Calculated properties

## Cs3Ru2Cl9 (P63/mmc)
r2SCAN+rVV10 results
net magnetic moment: 0.00 μB per formula unit

## monoclinic MnNi5 (Cm, monoclinic)
r2SCAN meta-GGA results
total magnetic moment per formula unit: 7.3 μB

## orthorhombic Ni5Cu2 (Immm, orthorhombic)
HSE06 hybrid DFT results
magnetic moment: 4.17 μB per formula unit

## orthorhombic CuAlSeS (I212121, orthorhombic)
r2SCANh results
net moment per formula unit: 0.00 μB